CHGNet 0.3.0 (machine-learned potential) predicts that FeSi [P21/c] has a conventional cell volume of 87.62 Å³, a number of atoms in the cell of 8 and a volume per atom of 10.95 Å³.
r2SCAN gives orthorhombic Co2Ni5Ir [Immm] a conventional cell volume (Z = 2) of 179.2 Å³.
SevenNet-l3i5 (machine-learned potential) gives tetragonal Pb2SSe [P4/mmm] a conventional cell volume of 114.3 Å³, a number of formula units Z of 1 and a volume per atom of 28.57 Å³.
PBEsol gives monoclinic GeSiAs2O [Cc] a conventional cell volume (Z = 4) of 407.4 Å³.
PBEsol gives tetragonal Ta10CoRh [I4/mmm] a conventional cell volume of 400.1 Å³, a number of formula units Z of 2 and a volume per atom of 16.67 Å³.
PBE+D3(BJ) gives trigonal InGa2AlS4 [P3m1] a conventional cell volume of 362.6 Å³ and a number of formula units Z of 2.
r2SCAN predicts that L12 Cu3Au has a conventional cell volume of 52.08 Å³, a number of atoms in the cell of 4 and a volume per atom of 13.02 Å³.
r²SCAN+rVV10 gives ullmannite-type BiIrSe a conventional cell volume of 252.4 Å³, a number of atoms in the cell of 12 and a volume per atom of 21.03 Å³.
r2SCAN gives LaAgRuO4 [P4/mmm] a conventional cell volume of 208.7 Å³, a number of atoms in the cell of 14 and a volume per atom of 14.91 Å³.
r2SCAN gives monoclinic PdPtSe2 [P21/c] a conventional cell volume (Z = 12) of 963.8 Å³ and a volume per atom of 20.08 Å³.
PBEsol predicts that monoclinic GaAl3As2Sb2 [Cm] has a conventional cell volume of 412.7 Å³ and a number of formula units Z of 2.
r2SCAN predicts that ZnAl2HfO6 [R3] has a conventional cell volume (hexagonal axes, 30 atoms) of 291.1 Å³ and a volume per atom of 9.705 Å³.